First-principles data

PET-OMat-S (machine-learned potential) run on monoclinic Si2GeN4 in No. 11 finished: volume of the unit cell = 158.0 Å³, number of atoms in the cell = 14, volume per atom = 11.28 Å³